Computed values

WBeN2 (space group R3m) by GGA-PBE => calculated Eg (direct) 1.26 eV
CeBaAs2 (space group R-3m) by HSE => calculated Eg (direct) 1.19 eV
AuCuCs2S2 (space group C2/m) by HSE => calculated Eg (direct) 2.92 eV
AcYF6 (space group Pm-3) by r²SCAN => calculated Eg (direct) 5.94 eV
TlPbF3 (space group R3c) by PBE0 => calculated Eg (direct) 5.72 eV, crystallographic density Dx 7.44 g/cm³, E_hull (compound itself excluded from the hull) 17 meV per atom
YCl3 (space group C2/m) by HSE => calculated Eg (direct) 6.03 eV
K5Co2F12 (space group C2/m) by r²SCAN+U => calculated Eg (direct) 0.79 eV
SrCaP2Se6 (space group R3) by HSE => calculated Eg (direct) 3.59 eV
zircon thorium germanate by HSE => calculated Eg (direct) 5.99 eV
scheelite YLF by GGA-PBE => calculated Eg (direct) 7.99 eV; vs experiment: band gap = 10.0 eV (scheelite)
Mn3O4 (space group I41/a) by GGA-PBE => calculated Eg (direct) 0.58 eV